First-principles data

With DFT (r2SCAN), we obtain for GaBa$_{2}$LiO$_{4}$ in P2$_{1}$/m a band gap E$_{g}$ neglecting spin-orbit coupling (r2SCAN) of 4.19 eV. Calculations on C$_{24}$H$_{20}$N$_{4}$ in I$\bar{4}$2m with DFT (r2SCAN) yield a band gap E$_{g}$ neglecting spin-orbit coupling (r2SCAN) of 2.86 eV. Calculations on IrAcNa$_{2}$H$_{8}$ in P$\bar{3}$m1 with DFT (r2SCAN) yield a band gap E$_{g}$ neglecting spin-orbit coupling (r2SCAN) of 2.75 eV. With DFT (r2SCAN), we obtain for SiSeS in P2$_{1}$/c a band gap E$_{g}$ neglecting spin-orbit coupling (r2SCAN) of 3.11 eV. With DFT (r2SCAN), we obtain for RbAlN$_{4}$H$_{8}$ in P4/n a band gap E$_{g}$ neglecting spin-orbit coupling (r2SCAN) of 3.90 eV. Calculations on Al$_{2}$BeSiN$_{4}$ in I$\bar{4}$2m with DFT (r2SCAN) yield a band gap E$_{g}$ neglecting spin-orbit coupling (r2SCAN) of 4.04 eV. With DFT (r2SCAN), we obtain for C$_{10}$H$_{13}$NO$_{3}$ in P$\bar{1}$ a band gap E$_{g}$ neglecting spin-orbit coupling (r2SCAN) of 2.69 eV. Calculations on Na$_{4}$CP$_{2}$O$_{7}$·2H$_{2}$O in P$\bar{4}$ with DFT (r2SCAN) yield a band gap E$_{g}$ neglecting spin-orbit coupling (r2SCAN) of 2.54 eV. With DFT (r2SCAN), we obtain for calcite lutetium borate in R$\bar{3}$c a band gap E$_{g}$ neglecting spin-orbit coupling (r2SCAN) of 5.75 eV. Calculations on C$_{13}$H$_{9}$BrN$_{2}$O$_{2}$ in P2$_{1}$ with DFT (r2SCAN) yield a band gap E$_{g}$ neglecting spin-orbit coupling (r2SCAN) of 2.11 eV. Calculations on CdSeO$_{4}$·H$_{2}$O in P2$_{1}$/c with DFT (r2SCAN) yield a band gap E$_{g}$ neglecting spin-orbit coupling (r2SCAN) of 3.43 eV. With DFT (r2SCAN), we obtain for MgNa$_{2}$P$_{2}$O$_{7}$ in R32 a band gap E$_{g}$ neglecting spin-orbit coupling (r2SCAN) of 5.08 eV. With DFT (r2SCAN), we obtain for Zn$_{2}$Rb$_{2}$O$_{3}$ in C2/m a band gap E$_{g}$ neglecting spin-orbit coupling (r2SCAN) of 2.01 eV. Calculations on Rb$_{2}$Cs$_{2}$OCl$_{2}$ in I4/mmm with DFT (r2SCAN) yield a band gap E$_{g}$ neglecting spin-orbit coupling (r2SCAN) of 1.30 eV. Calculations on SnMg$_{2}$GeN$_{4}$ in Pmn2$_{1}$ with DFT (r2SCAN) yield a band gap E$_{g}$ neglecting spin-orbit coupling (r2SCAN) of 1.94 eV. With DFT (r2SCAN), we obtain for TlUO3Cl in P21/m a band gap E$_{g}$ neglecting spin-orbit coupling (r2SCAN) of 1.92 eV. With DFT (r2SCAN), we obtain for WTe2 in P-6m2 a band gap E$_{g}$ neglecting spin-orbit coupling (r2SCAN) of 1.15 eV. When WTe2 (1T') is measured, the band gap is 0.06 eV (monolayer, film, epitaxial, approximate, spin-orbit gap, STS and ARPES). With DFT (r2SCAN), we obtain for RaLi$_{4}$B$_{2}$N$_{4}$ in C2/c a band gap E$_{g}$ neglecting spin-orbit coupling (r2SCAN) of 3.20 eV. With DFT (r2SCAN), we obtain for Cs2NbOF5 in I4mm a band gap E$_{g}$ neglecting spin-orbit coupling (r2SCAN) of 5.03 eV. Calculations on SrSn2Se4 in Pnma with DFT (r2SCAN) yield a band gap E$_{g}$ neglecting spin-orbit coupling (r2SCAN) of 1.01 eV. Calculations on GaLiOS in Pmc2$_{1}$ with DFT (r2SCAN) yield a band gap E$_{g}$ neglecting spin-orbit coupling (r2SCAN) of 3.65 eV. Calculations on CaPO$_{3}$F·2H$_{2}$O in P$\bar{1}$ with DFT (r2SCAN) yield a band gap E$_{g}$ neglecting spin-orbit coupling (r2SCAN) of 6.02 eV. With DFT (r2SCAN), we obtain for lithium yttrium borohydride in P$\bar{4}$2m a band gap E$_{g}$ neglecting spin-orbit coupling (r2SCAN) of 6.07 eV. With DFT (r2SCAN), we obtain for Ca2CdBr6 in C2/m a band gap E$_{g}$ neglecting spin-orbit coupling (r2SCAN) of 3.75 eV.